Crystal  Space group  Case  Functional  Result
ZnIn2Cl4  C2/m  -  r²SCAN+rVV10  directional harmonic mean hole mass ⟨1/m_h*⟩⁻¹ 1.126 mₑ
orthorhombic iodyl fluoride (IO2F)  No. 19  hole transport  r²SCAN + spin-orbit coupling  300 K Seebeck coefficient when doped to 1e+18 carriers per cubic centimeter 644 uV/K; 300 K Seebeck coefficient when doped to 1e+19 carriers per cubic centimeter 447 uV/K; 300 K Seebeck coefficient when doped to 1e+20 carriers per cubic centimeter 257 uV/K; 300 K Seebeck coefficient when doped to 1e+21 carriers per cubic centimeter 99 uV/K
Pb3Mg3(TeO6)(PO4)2  P321  -  r²SCAN  specific heat c_v at 298 K 0.371 kJ/(kg K)
orthorhombic Ge2LaRh(131) surface  No. 63  -  r²SCAN  r2SCAN-calculated energy of nondissociative adsorption of H2 -0.14 eV